Calculated properties

formula & symmetry & case & method & remark & result \\
\hline
Li$_{6}$NBr$_{3}$ & Ibca, no. 73 & substitutional Mg on the Li site, 16f site at (0.18, 0.14, 0.69), most favorable growth conditions for the defect & r2SCAN with HSE06 band edges & - & defect formation energy ΔH$_{D}$,q (q = +1, E$_{F}$ = E$_{V}$) -0.92 eV \\
Cs$_{5}$BiMo$_{4}$O$_{16}$ & C2/c, no. 15 & substitutional Pr on the Bi site, defect formation energy minimized over growth conditions & r2SCAN with HSE06 band edges & further charges may be stable & defect formation energy ΔH$_{D}$,q (q = 0, E$_{F}$ = E$_{V}$) 0.20 eV \\